First-principles data

derived from r²SCAN and from diffusion Monte Carlo on cohesion (with LDA's fixed nodes) predicts that NiAs-type BaO (P63/mmc, No. 194) has a cohesive energy per unit volume from diffusion Monte Carlo of 0.246 eV/Å³.